C₁₃H₁₀Cl₂N₂PtS (space group P1̄) / r2SCAN+rVV10 / mean Bader basin volume (N): 11.3 Å³ / mean Bader basin volume (H): 6.5 Å³ / mean Bader basin volume (Pt): 23.3 Å³ / mean Bader basin volume (C): 10.1 Å³ / mean Bader basin volume (S): 19.3 Å³ / mean Bader basin volume (Cl): 31.4 Å³
KNpCl6 (space group R-3) / r2SCAN+rVV10 shifted to the HSE06 gap / refractive index at 589 nm (across c): 1.95 / refractive index at 589 nm (along c): 2.00